{"compound": "hexagonal TiVTe2", "space_group": "P63/mmc", "method": "r2SCAN+rVV10", "magnetic moment per formula unit [μB]": 0.00}
{"compound": "monoclinic MnFePd3Ni3", "space_group": "P2/m", "method": "revTPSS", "remark": "another spin order may be lower", "magnetic moment per formula unit [μB]": 9.71}
{"compound": "rhombohedral NaFeSb2O6", "space_group": "R3", "method": "r2SCAN meta-GGA", "remark": "not the ground state", "magnetic moment per formula unit [μB]": 5.0}
{"compound": "monoclinic VOCl", "space_group": "P2/c", "method": "rev-vdW-DF2", "magnetic moment per formula unit [μB]": 0.00}
{"compound": "rhombohedral Y2GeSe", "space_group": "R-3m", "method": "HSE06 hybrid DFT", "magnetic moment per formula unit [μB]": 0.00}
{"compound": "Sc3Sb", "space_group": "Pm-3m", "method": "r2SCAN meta-GGA", "magnetic moment per formula unit [μB]": 3.19}
{"compound": "Cu6Zn2Al", "space_group": "P-3m1", "method": "r2SCAN meta-GGA", "magnetic moment per formula unit [μB]": 0.00}
{"compound": "orthorhombic CsCu2Se3", "space_group": "Cmcm", "method": "r2SCAN meta-GGA", "remark": "the magnetic order is undecided", "magnetic moment per formula unit [μB]": 0.63}
{"compound": "orthorhombic FeCo10Ni", "space_group": "Pmm2", "method": "HSEsol", "remark": "another spin order may be lower", "magnetic moment per formula unit [μB]": 21.95}
{"compound": "Co4PdNi", "space_group": "Amm2", "method": "r2SCAN meta-GGA", "magnetic moment per formula unit [μB]": 8.35}
{"compound": "trigonal BiInS3", "space_group": "P321", "method": "r2SCAN+rVV10", "magnetic moment per formula unit [μB]": 0.00}
{"compound": "cubic Ti3ZnN", "space_group": "Pm-3m", "method": "DFT (PBEsol)", "magnetic moment per formula unit [μB]": 0.00}
{"compound": "monoclinic TiV2TaO8", "space_group": "Pm", "method": "DFT (PBEsol)", "remark": "another spin order may be lower", "magnetic moment per formula unit [μB]": 3.0}
{"compound": "orthorhombic CuPS", "space_group": "C2221", "method": "r2SCAN meta-GGA", "magnetic moment per formula unit [μB]": 0.00}
{"compound": "trigonal Hf2SnV2Se10", "space_group": "P-3m1", "method": "rVV10", "remark": "another spin order may be lower", "magnetic moment per formula unit [μB]": 2.24}
{"compound": "orthorhombic ZnCoCl4", "space_group": "C2221", "method": "r2SCAN+U+rVV10", "magnetic moment per formula unit [μB]": 0.00}
{"compound": "monoclinic Pb2SnBr6", "space_group": "C2/m", "method": "r2SCAN+rVV10", "magnetic moment per formula unit [μB]": 0.00}
{"compound": "monoclinic CrZrSe4", "space_group": "P2/m", "method": "r2SCAN+rVV10", "magnetic moment per formula unit [μB]": 2.35}
{"compound": "orthorhombic V2TiMoS8", "space_group": "Pmm2", "method": "rVV10", "remark": "another spin order may be lower", "magnetic moment per formula unit [μB]": 1.09}
{"compound": "Mn3TiN3", "space_group": "Pm-3m", "method": "r2SCAN meta-GGA", "magnetic moment per formula unit [μB]": 3.2}
{"compound": "monoclinic Pt5P5HS5Cl2", "space_group": "Cc", "method": "r2SCAN meta-GGA", "magnetic moment per formula unit [μB]": 0.00}
{"compound": "Ba2AgPI2", "space_group": "P63/mmc", "method": "r2SCAN+rVV10", "magnetic moment per formula unit [μB]": 0.00}
{"compound": "orthorhombic NaCuF3", "space_group": "Pbam", "method": "r2SCAN meta-GGA", "magnetic moment per formula unit [μB]": 0.00}
{"compound": "trigonal TlAu3Se2", "space_group": "P-3m1", "method": "r2SCAN+rVV10", "magnetic moment per formula unit [μB]": 0.00}
{"compound": "rhombohedral LiCrTe2", "space_group": "R-3m", "method": "DFT (PBEsol)", "remark": "other calculations of this phase find no net moment", "magnetic moment per formula unit [μB]": 3.01}
{"compound": "AuAlTe2", "space_group": "Ibam", "method": "r2SCAN+rVV10", "magnetic moment per formula unit [μB]": 0.00}
{"compound": "tetragonal NbCo3", "space_group": "I4/mmm", "method": "DFT (PBEsol)", "remark": "doubtful; another spin order may be lower", "magnetic moment per formula unit [μB]": 1.90}
{"compound": "rhombohedral In2SeS", "space_group": "R3m", "method": "r2SCAN meta-GGA", "magnetic moment per formula unit [μB]": 0.00}
{"compound": "Bi2InTaO7", "space_group": "Imma", "method": "HSE06 hybrid DFT", "magnetic moment per formula unit [μB]": 0.00}
{"compound": "monoclinic Pd5Pb3", "space_group": "C2/c", "method": "r2SCAN meta-GGA", "magnetic moment per formula unit [μB]": 0.00}
{"compound": "tetragonal Ca2FeCoB2", "space_group": "P-4m2", "method": "r2SCAN+rVV10", "remark": "the magnetic order is undecided", "magnetic moment per formula unit [μB]": 0.00}
{"compound": "β-HfMo2O8", "space_group": "C2/c", "method": "r2SCAN meta-GGA", "magnetic moment per formula unit [μB]": 0.00}